DFT results

Boltzmann equation in r2SCAN+U run on NbNiO3 in P-1 (remark: without scattering by spins) finished: r2SCAN+U Boltzmann-transport phonon thermal conductivity anisotropy factor (highest/lowest direction) at room temperature = 1.18, lattice thermal conductivity along the least conductive direction at room temperature (BTE, r2SCAN+U) = 8.87 W m⁻¹ K⁻¹, r2SCAN+U BTE lattice thermal conductivity κ_lat at room temperature, averaged over x, y and z = 9.88 W m⁻¹ K⁻¹
Boltzmann equation in r2SCAN+U run on triclinic iron(III) vanadate in P-1 (remark: without scattering by spins) finished: r2SCAN+U Boltzmann-transport phonon thermal conductivity anisotropy factor (highest/lowest direction) at room temperature = 1.16, lattice thermal conductivity along the least conductive direction at room temperature (BTE, r2SCAN+U) = 3.21 W m⁻¹ K⁻¹, r2SCAN+U direction-averaged lattice thermal conductivity κ_L at room temperature = 3.50 W m⁻¹ K⁻¹